Computed values

HSE06 run on K4Ta3NbO12 (R-3m) finished: magnetic moment per atom = 0.0 μB per atom
HSE06 run on RaSrPbF6 (Imm2) finished: magnetic moment per atom = 0.0 μB per atom
r²SCAN run on Ta3ReTc2 (P4/mmm) finished: magnetic moment per atom = 0.0 μB per atom
r²SCAN run on ZrVGe2 (P4/mmm) finished: magnetic moment per atom = 0.3 μB per atom